compound; symmetry; system; functional; remark; result; experimental value
SrCa2SbN; P4/mmm; -; HSE06 with spin–orbit coupling; -; "undoped conductivity over relaxation time (600 K) 0.00093 ×10¹⁸ per Ω m s; undoped conductivity over relaxation time (900 K) 0.028 ×10¹⁸ per Ω m s"; -
Ga2Te3; Cc; substitutional Sn impurity at the Ga site (Sn_Ga), Wyck. 4a, frac. coords. 0.03 0.25 0.5; r2SCAN+rVV10 with HSE06 band edges; -; "zero phonon line (hole capture at charge 0) 0.76 eV; relaxation energy (hole capture at charge 0) 0.26 eV; mean phonon energy (hole capture at charge 0) 14 meV; lower bound on the Huang Rhys factor (hole capture at charge 0) 18.9; classical barrier to nonradiative capture (hole capture at charge 0) 0.24 eV; emission peak if radiative (hole capture at charge 0) 0.50 eV"; -
vacancy-ordered double perovskite Rb2PtBr6; -; -; r2SCAN+rVV10; -; "mean Bader charge (Rb) 0.86 e; mean Bader charge (Pt) 0.66 e; mean Bader charge (Br) -0.40 e"; -
MgV4O10; Amm2; -; r2SCAN+U; -; mean electron effective mass 5.70 m_e; -
amorphous SiO2-B2O3-P2O5 (molar ratio 61.1:25.7:13.2); -; -; r2SCAN+rVV10; a learned potential made the glass; "mean Born charge (B) 2.30 e; mean Born charge (O) -1.53 e; mean Born charge (P) 3.37 e; mean Born charge (Si) 3.29 e"; -
Bi2Te3-type In2Te3; R-3m; -; r2SCAN+D3(BJ); without LO-TO splitting; highest zone-center phonon frequency 156 cm-1; -
TiIn2; P4/mmm; -; DFT-r2SCAN; -; "quadrupole coupling size (In) 185 MHz; highest NQR line (In) 30.8 MHz"; -
FeCo2Si on top of silicon (110); -; -; r2SCAN with HSE06 band edges; this method failed its lab check; "electron barrier 0.52 eV; hole barrier 0.60 eV"; -
Ba2CaCr2O6; I4/mmm; -; DFT-HSE06; -; computed least direct gap 2.12 eV; -
Sm2MnTiO6; P21/c; -; r2SCAN+U; -; "rms displacement at 298 K (Ti, a) 0.064 Å; rms displacement at 298 K (Ti, b) 0.065 Å; rms displacement at 298 K (Ti, c) 0.064 Å; rms displacement at 298 K (O, a) 0.080 Å; rms displacement at 298 K (O, b) 0.078 Å; rms displacement at 298 K (O, c) 0.082 Å"; -
AlPS4; P-1; -; r2SCAN+rVV10; -; "mean Bader basin volume (Al) 5.0 Å³; mean Bader basin volume (P) 10.1 Å³; mean Bader basin volume (S) 29.1 Å³"; -
MgSc2S4; Fd-3m; interstitial H, in the growth that favours it most; r2SCAN with HSE06 band edges; -; "formation energy with Fermi level at valence band top (charge +1) 0.10 eV; formation energy with Fermi level at valence band top (charge -1) 4.34 eV"; -
In3Ga2P4As; Imm2; biaxial ε∥ = -0.5%, (001) plane; r2SCAN+rVV10; -; computed smallest direct gap 1.021 eV; -
Sb3Te; R-3m; -; r2SCAN+rVV10; -; "mean Bader charge (Sb) 0.09 e; mean Bader charge (Te) -0.27 e"; -
Ir10Cu2Au18Be10Al5; I4/m; -; DFT-r2SCAN; -; volume 14 Å³/atom; -
MgHgCd2Se4; I-42m; vacant Se site (Va_Se); r2SCAN+rVV10 with HSE06 band edges; further charges may be stable; "transition level above valence band (+2/0) 0.82 eV; transition level below conduction band (+2/0) 0.78 eV"; -
CaYAlO4; I4mm; -; DFT-r2SCAN; -; "electron mass (in the ab plane) 0.55 m_e; electron mass (along c) 0.75 m_e"; -
Ti2CrGa2; P4/mbm; -; TM; -; volume 15 Å³/atom; -
ScInF4; C2/c; n-type carriers; r2SCAN with spin–orbit coupling; -; "Seebeck coefficient at 900 K (doping 1e+18 per cm³) -788 μV/K; Seebeck coefficient at 900 K (doping 1e+19 per cm³) -590 μV/K; Seebeck coefficient at 900 K (doping 1e+20 per cm³) -392 μV/K; Seebeck coefficient at 900 K (doping 1e+21 per cm³) -204 μV/K"; -
ZrCuP; P-6m2; -; DFT-r2SCAN; -; "interband ε2 (0.5 eV) 67; interband ε2 (0.75 eV) 46; interband ε2 (1 eV) 36; interband ε2 (1.25 eV) 29; interband ε2 (1.5 eV) 24; interband ε2 (2 eV) 19"; -
La2NiIr3; R-3m; -; DFT-r2SCAN; metallic, and in good metals electrons carry most of the heat; "bulk over shear modulus 3.00; longitudinal sound speed 4.18 km/s; transverse sound speed 2.01 km/s; mean sound speed 2.26 km/s; Debye temperature 255 K; minimum lattice thermal conductivity 0.66 W/(m K)"; -
La3Mg7Cu4; C2/m; -; DFT-r2SCAN; -; "absorption of a small sphere in water (400 to 700 nm) 26 μm²/μm³; absorption of a small sphere in water (700 to 1350 nm) 4.2 μm²/μm³"; -
La2CoCu; P4/mmm; -; DFT-r2SCAN; -; "nearest neighbours (La–Co) 3.09 Å; nearest neighbours (La–Cu) 3.16 Å"; -
NaNiAlF6; P42nm; -; r2SCAN+U shifted to the HSE06 gap; -; "onset of direct absorption at 1 per μm 6.61 eV; computed onset above band gap 0.07 eV; onset of direct absorption at 10 per μm 8.12 eV; direct absorption at 589 nm 0.00 per μm; efficiency of an ideal solar cell 0.5 μm thick by direct absorption 0.0 %"; -
MnIn4SnS8; R3m; (10-11) surface, ending in In over Sn; DFT-r2SCAN; -; work function 4.2 eV; -
Sc3AgAl3Sn2; P-62m; -; DFT-r2SCAN; -; "elastic constant (C11) 129 GPa; elastic constant (C12) 65.0 GPa; elastic constant (C13) 57.7 GPa; elastic constant (C33) 148 GPa; elastic constant (C44) 53.8 GPa"; -
Sr2AgZn4In3; P-4m2; -; DFT-r2SCAN; -; resistivity times mean free path along worst axis 20.9 ×10⁻¹⁶ Ω m²; -
zinkosite (ZnSO4); -; (110) surface; DFT-r2SCAN; -; surface energy 0.5 J/m2; -
RbNaMg2P2; P4mm; -; PET-OMat-S (machine-learned potential); -; "lowest optical phonon at the zone centre (negative if imaginary) 72.53 cm⁻¹; mean lattice thermal conductivity at 300 K 1.313 W/(m K); lattice thermal conductivity across the c axis at 300 K 1.732 W/(m K); lattice thermal conductivity along the c axis at 300 K 0.473 W/(m K); mean lattice thermal conductivity at 300 K with a single isotope of each element 1.323 W/(m K)"; -
Br; P21/c; -; r2SCAN+D3(BJ); -; bulk modulus 12 GPa; Br2 (solid, Cmce): bulk modulus = 13.3 GPa (pressure derivative assumed 5.2, diamond-anvil XRD)
SrPt5Au7; Imm2; -; DFT-r2SCAN; -; "field gradient Vzz (Sr) 1.45 ×10²¹ V/m²; field gradient's asymmetry (Sr) 0.12; quadrupole coupling size (Sr) 10.7 MHz; highest NQR line (Sr) 1.78 MHz"; -
HfPdCuSn; F-43m; -; BLYP; -; lowest optical phonon at the zone centre (negative if imaginary) 96.37 cm⁻¹; -